DFT results

triclinic C$_5$H$_6$N$_2$O$_5$ (P$\bar{1}$, #2) was studied in HSE06+D3, where its unit cell volume (Z = 2) equals 329.2 Å³ and its volume per atom equals 9.145 Å³.
cubic intermetallic Ba$_4$Cu (Pm$\bar{3}$m, #221) was studied in GGA-PBEsol, where its unit cell volume equals 253.9 Å³ and its number of formula units Z equals 1.
Mg2As (I4/mmm) was studied in r²SCAN, where its unit cell volume (Z = 4) equals 234.8 Å³ and its volume per atom equals 19.57 Å³.
Within r2SCAN+D3, hexagonal ReB$_4$ (rhenium tetraboride) (P6$_3$/mmc, #194) is found to have a unit cell volume (Z = 2) of 79.30 Å³.
rhombohedral ScTiP$_2$ (scandium titanium phosphide) (R$\bar{3}$m, #166) was studied in TM, where its unit cell volume (hexagonal axes) equals 200.0 Å³, its number of atoms in the cell equals 12 and its volume per atom equals 16.66 Å³.
MgSnF4 (C2) was studied in r2SCAN+rVV10, where its unit cell volume equals 329.0 Å³ and its number of atoms in the cell equals 24.
Within r²SCAN, orthorhombic K$_2$NaNpO$_5$ (potassium sodium neptunium oxide) (Immm, #71) is found to have a unit cell volume (Z = 2) of 316.1 Å³.
Within r²SCAN, rhombohedral intermetallic HoGa$_3$ (R$\bar{3}$m, #166) is found to have a unit cell volume (hexagonal axes) of 1121 Å³ and a number of formula units Z of 15.
monoclinic Pb$_3$CdSeTe$_3$ (Cm, #8) was studied in GFN1-xTB (tight binding), where its unit cell volume equals 458.7 Å³ and its number of atoms in the cell equals 16.
Within r²SCAN, cubic intermetallic PdCuBe$_2$ (Fm$\bar{3}$m, #225) is found to have a unit cell volume (Z = 4) of 167.2 Å³ and a volume per atom of 10.45 Å³.
TiGa (I41/amd) was studied in r²SCAN, where its unit cell volume equals 261.0 Å³, its number of atoms in the cell equals 16 and its volume per atom equals 16.31 Å³.
Pb3HgS4 (P4/mmm) was studied in DFT-LDA, where its unit cell volume equals 190.7 Å³, its number of atoms in the cell equals 8 and its volume per atom equals 23.83 Å³.
orthorhombic Y$_4$PoTe$_5$ (Fdd2, #43) was studied in r2SCAN+rVV10, where its unit cell volume equals 2797 Å³, its number of atoms in the cell equals 80 and its volume per atom equals 34.96 Å³.
Within r2SCANh, rhombohedral Li$_2$HfTeO$_6$ (R3, #146) is found to have a unit cell volume (hexagonal axes, Z = 3) of 315.3 Å³ and a volume per atom of 10.51 Å³.
Within MACE-MPA-0 (machine-learned potential), orthorhombic intermetallic PtZn$_3$ (Pmmn, #59) is found to have a unit cell volume of 115.2 Å³, a number of formula units Z of 2 and a volume per atom of 14.41 Å³.
orthorhombic intermetallic ScIrCu (Cmcm, #63) was studied in GGA-PBEsol, where its unit cell volume (12 atoms) equals 187.9 Å³ and its volume per atom equals 15.66 Å³.